DFT results

## double perovskite MgLa$_{2}$GeO$_{6}$, biaxially strained by -1% in the (0001) plane
HSE06+BSE results
remark: doubtful
binding energy of the lowest Q = 0 exciton: 0.586 eV
lowest bright exciton energy: 5.683 eV
refractive index n at 589 nm with electron-hole interaction: 2.131

## tetragonal zircon BiVO4 [I41/amd], +1.6% biaxial strain in the (100) plane
HSE06+BSE results
binding energy of the lowest Q = 0 exciton: 0.624 eV
lowest bright exciton energy: 3.440 eV
refractive index n at 589 nm with electron-hole interaction: 2.443
experiment: unstrained BiVO4 (phase not stated): refractive index = 2.45 (at 670 nm, mean index)

## strontium orthovanadate [#5], +1.6% biaxial strain in (001), no Poisson relaxation
HSE06+BSE results
binding energy of the lowest Q = 0 exciton: 1.975 eV
lowest bright exciton energy: 3.813 eV
refractive index n at 589 nm with electron-hole interaction: 1.986

## tantala [#65], biaxially strained by +2.4% in the (100) plane
HSE06+BSE results
binding energy of the lowest Q = 0 exciton: 0.482 eV
lowest bright exciton energy: 3.754 eV
refractive index n at 589 nm with electron-hole interaction: 2.370
experiment: unstrained Ta2O5 (phase not stated): refractive index = 2.24 (single crystal, at 514.5 nm)

## strontium diphosphate [#12], [001], [010] shear strain component = +2.25%
HSE06+BSE results
binding energy of the lowest Q = 0 exciton: 0.964 eV
lowest bright exciton energy: 6.027 eV
refractive index n at 589 nm with electron-hole interaction: 1.701

## CsKBrI [#160], +2% strain along [0001], no Poisson relaxation
HSE06+BSE results
binding energy of the lowest Q = 0 exciton: 0.768 eV
lowest bright exciton energy: 3.931 eV
refractive index n at 589 nm with electron-hole interaction: 1.880

## La2FeCoO6 [R-3]
HSE06+BSE results
remark: doubtful
binding energy of the lowest Q = 0 exciton: 0.683 eV

## SrN$_{3}$Cl [#11]
HSE06+BSE results
binding energy of the lowest Q = 0 exciton: 2.745 eV
refractive index n at 589 nm with electron-hole interaction: 1.945

## tristrontium tungstate [#12]
HSE06+BSE results
binding energy of the lowest Q = 0 exciton: 1.160 eV
lowest bright exciton energy: 4.026 eV
refractive index n at 589 nm with electron-hole interaction: 2.141

## SrCa$_{2}$O$_{3}$ [#71]
HSE06+BSE results
binding energy of the lowest Q = 0 exciton: 0.654 eV
lowest bright exciton energy: 3.517 eV
refractive index n at 589 nm with electron-hole interaction: 2.005

## smithsonite (zinc carbonate) [#167], -3% biaxial strain in (11$\bar{2}$0), no Poisson relaxation
HSE06+BSE results
binding energy of the lowest Q = 0 exciton: 1.570 eV
lowest bright exciton energy: 5.998 eV
refractive index n at 589 nm with electron-hole interaction: 1.850
experiment: unstrained ZnCO3 (R-3c): refractive index = 1.7

## B1 table salt
G0W0+BSE results
binding energy of the lowest Q = 0 exciton: 0.851 eV
lowest bright exciton energy: 7.247 eV
refractive index n at 589 nm with electron-hole interaction: 1.667
experiment: exciton binding energy = 0.8 eV (single crystal, n=1 Frenkel exciton), refractive index = 1.544 (halite, cubic, at 589 nm)